First-principles data

Task: estimate the r²SCAN result for Ta₅Mn₃ (P4/mmm, no. 123).
Answer: elastic tensor component C11 449 GPa, elastic tensor component C12 120 GPa, elastic tensor component C13 155 GPa, elastic tensor component C33 405 GPa, elastic tensor component C44 103 GPa and elastic tensor component C66 91.8 GPa